According to r²SCAN+rVV10, MnGe₂Te₄ (R3̄m, #166) has an energy above hull (E_hull) of 5 meV atom⁻¹, an E_coh of 3.30 eV/atom, an electronic DOS g(EF) of 0.31 per eV per atom, a bare electronic specific heat coefficient γ of 5.18 mJ/(mol K²), a ρ of 6.22 g cm⁻³ and a ΔHf (incl. SOC) of -0.207 eV/atom. At the DFT (r2SCAN) level, Ni₂ZnAl (P4/mmm, #123) shows an energy above hull (E_hull) of 0.0 meV atom⁻¹, an E_coh of 4.06 eV/atom, an electronic DOS g(EF) of 0.48 per eV per atom, a bare electronic specific heat coefficient γ of 4.48 mJ/(mol K²) and a ρ of 7.47 g cm⁻³.